| compound | symmetry | method | remark | result |
|---|---|---|---|---|
| SrWMnP2 | I-4m2 | DFT (r2SCAN) | - | net magnetisation per formula unit 3.0 μ_B |
| GdLaNi4 | F-43m | DFT (PBEsol) | another spin order may be lower | net moment per formula unit 7.07 μB |
| VCo2Pb | Fm-3m | DFT (r2SCAN) | another spin order may be lower | total spin moment 3.00 μB per formula unit |
| Ba8La4Cu12O27 | C2/m | DFT (r2SCAN) | - | magnetic moment 0.00 μB per formula unit |
| ZnIn2Se4 | R3m | r²SCAN+rVV10 | - | net magnetic moment 0.00 μB/formula unit |
| Mg2InN | P63/mmc | hybrid DFT (HSE06) | - | total magnetic moment per formula unit 0.00 μB |
| La16Ni7TiIr8O48 | P-1 | r²SCAN+U | the magnetic order is undecided | net moment per formula unit 4.0 μB |
| L12 Fe3Ni | Pm-3m | DFT (PBEsol) | - | total spin moment 6.19 μB per formula unit |
| CdScInS4 | Imma | DFT (r2SCAN) | - | total spin moment per formula unit 0.00 μB |
| MnPd3Te8 | C2/m | r²SCAN+rVV10 | the magnetic order is undecided | magnetic moment per formula unit 0.00 μB |
| La2CuBi4 | P-4m2 | r²SCAN+rVV10 | - | magnetic moment per formula unit 0.00 μB |
| AgVCl5 | P-1 | hybrid DFT (HSE06) | the magnetic order is undecided | magnetic moment 1.00 μB per formula unit |
| AlTcSi23O47 | P1 | DFT (r2SCAN) | - | net magnetic moment 2.00 μB per formula unit |
| MnZnCl2Br2 | C2/m | r²SCAN0 | another spin order may be lower | total spin moment 5.00 μB per formula unit |
| tetragonal SiS2 | I-42d | hybrid DFT (HSE06) | - | total magnetic moment 0.00 μB per formula unit |
| Ta2Cr2AlC3 | P6_3/mmc | DFT (PBEsol) | another spin order may be lower | magnetic moment per formula unit 1.32 μB |